- InNbO3 (Fd-3m): r2SCAN shear modulus 77 GPa, Young's modulus 193 GPa
- PdPtAuAl (P4mm, No. 99): r2SCAN shear modulus 51.6 GPa, Young's modulus 141 GPa, Poisson ratio 0.37, density 14.3 g/cm³, hydrostatic bulk modulus 181 GPa, universal anisotropy index 0.24
- thiospinel ZnCo2S4: r2SCAN shear modulus 62.9 GPa, Young's modulus 160 GPa, Poisson ratio 0.27, density 4.70 g/cm³, hydrostatic bulk modulus 117 GPa, universal anisotropy index 0.21
- NaHf3N4 (P63/mmc): PBEsol shear modulus 97 GPa, Young's modulus 244 GPa